{"formula": "Hf2VN3", "sg": "No. 139", "xc": "DFT-PBE", "unit cell volume [Å³]": 132.0, "number of formula units Z": 2}